Calculated properties

Crystal	Symmetry	Theory	Result
InGa4As3Bi2	R3m	r²SCAN	cell volume V (hexagonal axes, Z = 3) 825.5 Å³; volume per atom 27.52 Å³
NiPdAlF6	C2/c	r2SCAN+U	unit cell volume (Z = 4) 463.3 Å³
GaBa2SbO6	#225	r2SCAN+D3(BJ)	unit-cell volume (40 atoms) 518.4 Å³
NiPtCo	#44	EAM (force field)	unit cell volume 71.97 Å³; number of formula units Z 2; volume per atom 12.00 Å³
ReP3	#62	r²SCAN	cell volume V (Z = 4) 248.3 Å³
V2Ti4HfN7	#160	PET-OMat-S (machine-learned potential)	volume of the conventional unit cell (hexagonal axes, Z = 3) 406.8 Å³; volume per atom 9.685 Å³
Mg2SbPO6	#63	r²SCAN	conventional cell volume (40 atoms) 483.2 Å³
Sr2Al2TiGeO12B2	#147	r²SCAN	volume of the conventional unit cell (Z = 1) 233.8 Å³; volume per atom 11.69 Å³
Zr2LaKO6	#121	MACE-MPA-0 (machine-learned potential)	unit-cell volume 285.2 Å³; number of formula units Z 2
AgF	#216	r²SCAN	unit-cell volume 153.0 Å³; number of formula units Z 4; volume per atom 19.13 Å³
CdMgO2	P63/mmc	MACE-MPA-0 (machine-learned potential)	cell volume 129.4 Å³; number of formula units Z 2
Y4CNS2	P2/m	LAK	conventional cell volume 150.7 Å³; number of formula units Z 1
Li3Sb11S18	P1	r2SCAN+rVV10	cell volume V 764.8 Å³; number of atoms in the cell 32
CsNO3	#59	GGA-PBEsol	unit cell volume (10 atoms) 171.9 Å³
Rh6MnMo5	#65	r²SCAN	unit cell volume 345.4 Å³; number of formula units Z 2
TaSi2C3	#156	PET-OMat-S (machine-learned potential)	unit-cell volume (6 atoms) 70.47 Å³
MoWLu2	#99	PET-MAD-S 1.6 (machine-learned potential)	unit cell volume 85.57 Å³; number of formula units Z 1
alpha-SnS	-	r²SCAN	volume of the conventional unit cell 204.0 Å³; number of atoms in the cell 8
ZnBa2TeO6	#166	r²SCAN	unit cell volume (hexagonal axes) 846.0 Å³; number of atoms in the cell 60
AlI3O9	#173	PET-OMat-S (machine-learned potential)	cell volume 383.6 Å³; number of formula units Z 2
SnTi6Te2	#189	GGA-PBEsol	unit cell volume 165.7 Å³; number of formula units Z 1
Ru3TaGe2	#123	HSEsol	cell volume (Z = 1) 83.03 Å³
Zn2Ir2RhMgY3	#38	r²SCAN	conventional cell volume (18 atoms) 347.8 Å³; volume per atom 19.32 Å³
CdTlSbTe3	#160	r2SCAN+rVV10	unit cell volume (hexagonal axes) 614.9 Å³; number of atoms in the cell 18
Al2SeS2	#109	r²SCAN	volume of the unit cell 491.2 Å³; number of formula units Z 4
Hf5Zr3Si8	#6	r²SCAN	unit cell volume 274.7 Å³; number of formula units Z 1
GaCuBe2S4	#121	r2SCAN+D4	cell volume V 259.9 Å³; number of atoms in the cell 16; volume per atom 16.24 Å³
In2LiAgSe4	#82	rev-vdW-DF2	volume of the conventional unit cell (Z = 2) 444.4 Å³
Sn2Cu2Y	#129	r²SCAN	unit cell volume 202.4 Å³; number of atoms in the cell 10; volume per atom 20.24 Å³
Li4Na2CsB7O14	#2	r²SCAN	conventional cell volume 609.3 Å³; number of atoms in the cell 56; volume per atom 10.88 Å³
GaRhCuTi	#216	r2SCAN+SOC	volume of the conventional unit cell (Z = 4) 220.7 Å³
AlSc2YN4	#67	r²SCAN	unit cell volume 373.6 Å³; number of formula units Z 4